DFT results

| Compound | Space group | Functional | Result |
|---|---|---|---|
| C$_{13}$H$_{13}$ClN$_{2}$O | P$\bar{1}$ | r²SCAN+rVV10 | V$_{zz}$(O) -13.9 ×10²¹ V/m²; EFG asymmetry parameter η at the O site 0.79; abs(C$_{Q}$) for O 8.57 MHz; highest-frequency O NQR line 2.35 MHz; V$_{zz}$(Cl) -2.86 ×10²¹ V/m²; EFG asymmetry parameter η at the Cl site 0.52 |
| AgAu$_{6}$SiSr$_{2}$ | C2/m | r2SCAN | V$_{zz}$(Si) 1.50 ×10²¹ V/m² |
| AsO$_{6}$RhSr | P312 | r2SCAN | V$_{zz}$(As) 1.89 ×10²¹ V/m²; EFG asymmetry parameter η at the As site 0.00; abs(C$_{Q}$) for As 14.2 MHz; highest-frequency As NQR line 7.12 MHz; V$_{zz}$(O) -8.35 ×10²¹ V/m²; EFG asymmetry parameter η at the O site 0.94 |
| AgBr$_{8}$CeNa$_{2}$ | P$\bar{1}$ | r²SCAN+rVV10 | V$_{zz}$(Na) 0.47 ×10²¹ V/m²; EFG asymmetry parameter η at the Na site 0.45; abs(C$_{Q}$) for Na 1.19 MHz; highest-frequency Na NQR line 0.616 MHz; V$_{zz}$(Ag) 3.34 ×10²¹ V/m²; EFG asymmetry parameter η at the Ag site 0.70 |
| CaIrO$_{4}$ | P2$_{1}$ | r2SCAN | V$_{zz}$(Ca) 4.50 ×10²¹ V/m²; EFG asymmetry parameter η at the Ca site 0.55; abs(C$_{Q}$) for Ca 4.44 MHz; highest-frequency Ca NQR line 0.922 MHz |
| PRhSe | Pca2$_{1}$ | r2SCAN | V$_{zz}$(Rh) -3.13 ×10²¹ V/m²; EFG asymmetry parameter η at the Rh site 0.61; V$_{zz}$(P) 9.47 ×10²¹ V/m²; EFG asymmetry parameter η at the P site 0.04; V$_{zz}$(Se) 17.3 ×10²¹ V/m²; EFG asymmetry parameter η at the Se site 0.06 |
| Ac$_{3}$N$_{5}$Pa$_{2}$S$_{2}$ | I4/mmm | r2SCAN | V$_{zz}$(Pa) 37.2 ×10²¹ V/m²; EFG asymmetry parameter η at the Pa site 0.00; V$_{zz}$(S) -1.48 ×10²¹ V/m²; EFG asymmetry parameter η at the S site 0.00; abs(C$_{Q}$) for S 2.48 MHz; highest-frequency S NQR line 1.24 MHz |
| triclinic Nd2Co(SO4)2(TeO3)2 | P-1, #2 | r²SCAN+U | V$_{zz}$(S) 2.17 ×10²¹ V/m²; EFG asymmetry parameter η at the S site 0.56; abs(C$_{Q}$) for S 3.64 MHz; highest-frequency S NQR line 1.92 MHz |
| CoPt$_{2}$Ti | I4/mmm | r2SCAN | V$_{zz}$(Ti) -1.39 ×10²¹ V/m²; EFG asymmetry parameter η at the Ti site 0.00; abs(C$_{Q}$) for Ti 8.31 MHz; highest-frequency Ti NQR line 1.78 MHz; V$_{zz}$(Co) -4.53 ×10²¹ V/m²; EFG asymmetry parameter η at the Co site 0.00 |
| gallium sesquisulfide | P6$_{1}$22 | r2SCAN | V$_{zz}$(Ga) -5.75 ×10²¹ V/m²; EFG asymmetry parameter η at the Ga site 0.66; abs(C$_{Q}$) for Ga 23.8 MHz; highest-frequency Ga NQR line 12.7 MHz |
| NiPt$_{3}$V | C2/c | r2SCAN | V$_{zz}$(V) 1.52 ×10²¹ V/m²; EFG asymmetry parameter η at the V site 0.76; abs(C$_{Q}$) for V 1.91 MHz; highest-frequency V NQR line 0.383 MHz; V$_{zz}$(Ni) -1.18 ×10²¹ V/m² |
| MnPV | Pnma | r2SCAN | V$_{zz}$(V) -1.12 ×10²¹ V/m²; EFG asymmetry parameter η at the V site 0.13; abs(C$_{Q}$) for V 1.41 MHz; highest-frequency V NQR line 0.301 MHz; V$_{zz}$(Mn) 1.81 ×10²¹ V/m²; EFG asymmetry parameter η at the Mn site 0.82 |
| ordered MgTe$_{0.5}$Se$_{0.5}$ | R$\bar{3}$m | r2SCAN | V$_{zz}$(Se) -4.66 ×10²¹ V/m²; EFG asymmetry parameter η at the Se site 0.00 |
| OsRhTe$_{2}$Th$_{4}$ | P2/m | r²SCAN+rVV10 | V$_{zz}$(Rh) -6.91 ×10²¹ V/m²; EFG asymmetry parameter η at the Rh site 0.03 |
| LaMg$_{3}$Pt | P2$_{1}$/m | r2SCAN | V$_{zz}$(La) 7.26 ×10²¹ V/m²; abs(C$_{Q}$) for La 36.2 MHz; highest-frequency La NQR line 7.73 MHz |
| Mg2Rh5B2As | P4/mbm | r2SCAN | V$_{zz}$(Mg) 0.88 ×10²¹ V/m²; EFG asymmetry parameter η at the Mg site 0.18; abs(C$_{Q}$) for Mg 4.24 MHz; highest-frequency Mg NQR line 1.26 MHz; V$_{zz}$(B) -0.32 ×10²¹ V/m²; EFG asymmetry parameter η at the B site 0.96 |
| Li$_{4}$S$_{5}$U | I4/m | r2SCAN | V$_{zz}$(Li) -0.028 ×10²¹ V/m²; EFG asymmetry parameter η at the Li site 0.86; abs(C$_{Q}$) for Li 0.027 MHz; highest-frequency Li NQR line 0.015 MHz; V$_{zz}$(U) 15.9 ×10²¹ V/m²; EFG asymmetry parameter η at the U site 0.00 |
| MoNaO$_{5}$Sb | P2$_{1}$/c | r2SCAN | V$_{zz}$(Na) 0.46 ×10²¹ V/m²; EFG asymmetry parameter η at the Na site 0.79; abs(C$_{Q}$) for Na 1.16 MHz; highest-frequency Na NQR line 0.637 MHz; V$_{zz}$(Mo) 3.28 ×10²¹ V/m²; EFG asymmetry parameter η at the Mo site 0.68 |
| ordered Hf$_{0.5}$Ti$_{0.5}$O$_{2}$ | P$\bar{1}$ | r2SCAN | V$_{zz}$(Hf) -17.6 ×10²¹ V/m²; EFG asymmetry parameter η at the Hf site 0.91; abs(C$_{Q}$) for Hf 1436 MHz; highest-frequency Hf NQR line 280 MHz; V$_{zz}$(Ti) -4.90 ×10²¹ V/m²; EFG asymmetry parameter η at the Ti site 0.33 |
| InPt$_{2}$Y | P2$_{1}$/m | r2SCAN | V$_{zz}$(Y) 0.69 ×10²¹ V/m²; EFG asymmetry parameter η at the Y site 0.46; V$_{zz}$(In) -4.38 ×10²¹ V/m²; EFG asymmetry parameter η at the In site 0.40; abs(C$_{Q}$) for In 81.7 MHz; highest-frequency In NQR line 13.4 MHz |
| Mg$_{3}$PtRu$_{2}$Sn$_{3}$ | P$\bar{6}$2m | r2SCAN | V$_{zz}$(Mg) -1.25 ×10²¹ V/m²; EFG asymmetry parameter η at the Mg site 0.66; abs(C$_{Q}$) for Mg 6.02 MHz; highest-frequency Mg NQR line 1.69 MHz; V$_{zz}$(Ru) 6.12 ×10²¹ V/m²; EFG asymmetry parameter η at the Ru site 0.00 |
| monoclinic TiPdMnSe4 | Cm | r2SCAN | V$_{zz}$(Mn) -0.89 ×10²¹ V/m²; EFG asymmetry parameter η at the Mn site 0.06; abs(C$_{Q}$) for Mn 7.06 MHz; highest-frequency Mn NQR line 2.12 MHz; V$_{zz}$(Ti) -2.71 ×10²¹ V/m²; EFG asymmetry parameter η at the Ti site 0.15 |
| CuF$_{12}$Li$_{6}$ | R$\bar{3}$ | r2SCAN | V$_{zz}$(Li) -0.12 ×10²¹ V/m²; EFG asymmetry parameter η at the Li site 0.61; abs(C$_{Q}$) for Li 0.117 MHz; highest-frequency Li NQR line 0.062 MHz; V$_{zz}$(Cu) 0.11 ×10²¹ V/m²; EFG asymmetry parameter η at the Cu site 0.00 |
| Sb$_{2}$Sc | Pnma | r2SCAN | V$_{zz}$(Sc) 0.67 ×10²¹ V/m²; EFG asymmetry parameter η at the Sc site 0.72; abs(C$_{Q}$) for Sc 3.55 MHz; highest-frequency Sc NQR line 0.719 MHz |
| Y2CoB10 | Pbam | r2SCAN | V$_{zz}$(Y) 2.30 ×10²¹ V/m²; EFG asymmetry parameter η at the Y site 0.21; V$_{zz}$(Co) 5.06 ×10²¹ V/m²; EFG asymmetry parameter η at the Co site 0.30; abs(C$_{Q}$) for Co 51.4 MHz; highest-frequency Co NQR line 10.9 MHz |
| AsF$_{4}$KO | P2$_{1}$/c | r2SCAN | V$_{zz}$(K) -0.70 ×10²¹ V/m²; EFG asymmetry parameter η at the K site 0.57; abs(C$_{Q}$) for K 1.02 MHz; highest-frequency K NQR line 0.536 MHz; V$_{zz}$(As) 5.88 ×10²¹ V/m²; EFG asymmetry parameter η at the As site 0.41 |
| Au$_{2}$Ca$_{5}$Rh$_{2}$ | Cmce | r2SCAN | V$_{zz}$(Rh) 1.46 ×10²¹ V/m²; EFG asymmetry parameter η at the Rh site 0.28 |
| H$_{6}$IrLiNa$_{2}$ | P$\bar{3}$m1 | r2SCAN | V$_{zz}$(Na) 1.50 ×10²¹ V/m²; EFG asymmetry parameter η at the Na site 0.00; abs(C$_{Q}$) for Na 3.77 MHz; highest-frequency Na NQR line 1.89 MHz; V$_{zz}$(Li) -0.31 ×10²¹ V/m²; EFG asymmetry parameter η at the Li site 0.00 |
| Ni$_{5}$Pt$_{2}$V | Pbam | r2SCAN | V$_{zz}$(V) 2.61 ×10²¹ V/m²; EFG asymmetry parameter η at the V site 0.01; abs(C$_{Q}$) for V 3.28 MHz; highest-frequency V NQR line 0.702 MHz |
| LaAg2Al4Si | P4/nmm | r2SCAN | V$_{zz}$(La) 7.55 ×10²¹ V/m²; EFG asymmetry parameter η at the La site 0.00; abs(C$_{Q}$) for La 37.6 MHz; highest-frequency La NQR line 8.06 MHz; V$_{zz}$(Al) 1.30 ×10²¹ V/m²; EFG asymmetry parameter η at the Al site 0.84 |
| SrAg2O4 | I41/a | r2SCAN | V$_{zz}$(O) -13.6 ×10²¹ V/m²; EFG asymmetry parameter η at the O site 0.69; abs(C$_{Q}$) for O 8.42 MHz; highest-frequency O NQR line 2.35 MHz |
| CSn$_{2}$Ti$_{6}$ | P$\bar{3}$m1 | r2SCAN | V$_{zz}$(Ti) -5.43 ×10²¹ V/m²; EFG asymmetry parameter η at the Ti site 0.82; abs(C$_{Q}$) for Ti 32.4 MHz; highest-frequency Ti NQR line 6.45 MHz; V$_{zz}$(Sn) 0.58 ×10²¹ V/m²; EFG asymmetry parameter η at the Sn site 0.00 |